First-principles data

octalithium plumbate (Li8PbO6) (R-3), Li_Pb center, under the most favorable growth conditions for the defect by r2SCAN with HSE06 band edges → formation energy (charge -2, Fermi level at VBM) 7.18 eV, formation energy (charge -3, Fermi level at VBM) 9.85 eV
In4AsP3 (P-43m), Ge_P center, under the most favorable growth conditions for the defect by r2SCAN+rVV10 with HSE06 band edges → formation energy (charge +2, Fermi level at VBM) 1.84 eV, formation energy (charge +1, Fermi level at VBM) 1.36 eV, formation energy (charge 0, Fermi level at VBM) 1.09 eV, formation energy (charge -1, Fermi level at VBM) 1.30 eV
t-zirconium dioxide, O_i center, under the most favorable growth conditions for the defect by r2SCAN with HSE06 band edges → formation energy (charge +3, Fermi level at VBM) -0.35 eV, formation energy (charge +2, Fermi level at VBM) 0.04 eV, formation energy (charge +1, Fermi level at VBM) 2.05 eV, formation energy (charge 0, Fermi level at VBM) 3.10 eV, formation energy (charge -1, Fermi level at VBM) 5.84 eV
Cd3Te2Se (Cc), Cd vacancy, site 4a at 0.02 0.42 0.02, in the growth that favours it most by r2SCAN+rVV10 with HSE06 band edges → formation energy (charge +2, Fermi level at VBM) 1.70 eV, formation energy (charge +1, Fermi level at VBM) 2.67 eV, formation energy (charge 0, Fermi level at VBM) 1.95 eV, formation energy (charge -1, Fermi level at VBM) 2.10 eV, formation energy (charge -2, Fermi level at VBM) 2.93 eV